Simulation summary

| formula | symmetry | case | theory | E_vac − E_VBM [eV] |
|---|---|---|---|---|
| (010) ordered Mg0.2Cd0.6Hg0.2Te surface | No. 8 | 6.9 Å thin film | HSE06 hybrid DFT | 5.75 |
| (001) Ga4CuAs3S2 surface | No. 119 | - | r2SCAN meta-GGA | 5.73 |